Computed values

- wurtzite BeO [No. 186], beryllium divacancy: HSE06 (remark: v_Be–v_Be can rearrange into a lower defect) complex binding energy (neutral defects, positive means attraction) 0.77 eV